Formula	Space group	System	Functional	Result
Sc4MgGa3	R-3m	-	DFT-r2SCAN	real part of the dielectric function at 633 nm 0.90; absorptive part ε2 of the complex permittivity for 633 nm light 28
AuCuSr₂	P2₁/m	-	DFT-r2SCAN	real part of the dielectric function at 633 nm -3.3; absorptive part ε2 of the complex permittivity for 633 nm light 12
PtCu3Au	C2/c	-	DFT-r2SCAN	volume-normalized absorption cross section of a small nanosphere in water (400–700 nm) 20 μm²/μm³; volume-normalized absorption cross section of a small nanosphere in water (700–1350 nm) 4.9 μm²/μm³
(101) W₇Ta surface	P4/mmm	terminated by a half layer of TaW over 2 W	DFT-r2SCAN	outward relaxation of surface W atoms relative to the slab center -0.32 Å; outward relaxation of surface Ta atoms relative to the slab center -0.23 Å
U₃CrLi₄S₈	C2/m	-	DFT-HSE06	calculated band gap in one spin channel 3.42 eV
Ta₂PuK₂O₇	I4/mmm	-	r2SCAN+U	net magnetic moment μ 0.00 μB per atom
P6₃/mmc Ti₂AlN(101̄0)/Pnma GaO₂H(100) stack	-	-	r2SCAN+rVV10	minimum interfacial distance 1.89 Å; interface dipole potential 0.41 eV
Sc₂BiCaO₆	R3	-	DFT-r2SCAN	ΔEf -2.87 eV per atom